IrPt₂B₃ [P6̄m2, hexagonal]
functional: r²SCAN
unit cell volume (Z = 1): 68.64 Å³

Sc7Pt2S2 [Imm2]
functional: r²SCAN
unit cell volume (Z = 2): 433.2 Å³